Calculated properties

Crystal  Symmetry  Case  Functional  Remark  Result
rubidium rhenium fluoride (RbReF6)  #148  lattice fixed to that of CsReF6  DFT-PBEsol  -  calculated energy band gap 0.00 eV
Al5GaAs4Sb2  #8  -  DFT-PBEsol  -  cell volume per atom 25.0 Å³/atom
scandium arsenide (Sc3As2)  #83  -  DFT-r2SCAN  metallic, and in good metals electrons carry most of the heat  ratio of bulk modulus to shear modulus 1.72; longitudinal elastic wave velocity (vl) 5.74 km/s; transverse speed of sound 3.28 km/s; Debye-averaged speed of sound 3.65 km/s; Debye temperature 396 K; κL,min 0.91 W m⁻¹ K⁻¹
calcium scandium plutonium nitride (Ca2ScPuN4)  #10  -  DFT-r2SCAN  -  hole effective mass along b 0.52 m0; hole effective mass at 15° from the a* axis 2.2 m0; effective hole mass along a direction tilted 15° from the c axis 7.2 m0
Cu3Se2S  Imm2  -  r2SCAN+rVV10  -  calculated density 5.58 g/cm^3; decomposition energy ΔEd (compound minus competing phases) 22 meV per atom; cohesive energy 3.69 eV/atom; DOS at EF 0.77 per eV per atom
Cs4Te5Se  #8  -  DFT-r2SCAN  -  calculated density 4.462 g/cm^3; ⟨dNN⟩ 3.127 angstrom; lattice parameter a 12.46 angstrom; cell parameter along the b axis 8.600 angstrom; unit cell dimension c 8.672 angstrom; conventional-cell β 90.92 °
Pd-Cu-Au compound Pd9CuAu2  #123  -  DFT-r2SCAN  -  elastic stiffness constant C11 210 GPa; elastic stiffness constant C12 155 GPa; elastic stiffness constant C13 158 GPa; elastic stiffness constant C33 211 GPa; elastic stiffness constant C44 73.7 GPa; elastic stiffness constant C66 72.4 GPa
PdClF2  P1  -  r2SCAN shifted to the HSE06 gap  -  calculated optical absorption onset relative to Eg 0.13 eV; optical absorption edge at 10 μm⁻¹ (direct transitions only) 1.91 eV; direct-transition absorption coefficient α(589 nm) 54 per μm; ideal solar conversion efficiency of a 0.5 micron thick PV cell without phonon-assisted absorption 26.6 %
Ta-Cu compound Ta3Cu2  #139  lattice fixed to that of V3Cu2  r2SCAN+SOC  -  electronic density of states near the Fermi level (within about 0.2 eV) 0.484 states/eV per atom
manganese cobalt gallium silicide (Mn4Co2GaSi)  #115  (001) biaxial strain, ε = +2.4%  DFT-r2SCAN  doubtful: the run may have ended in a false, metastable or unconverged electronic or spin state  electronic density of states near the Fermi level (within about 0.2 eV) 0.728 states/eV per atom; DOS spin polarization near EF -16.28 %; largest on-site spin moment 2.995 Bohr magnetons
Cu2BiBS4  #152  -  DFT-r2SCAN  -  cell volume per atom 17.8 Å³/atom
Pr-Cr-Al compound PrCr4Al8  #139  -  DFT-r2SCAN  4f levels left out  calculated energy band gap 0.00 eV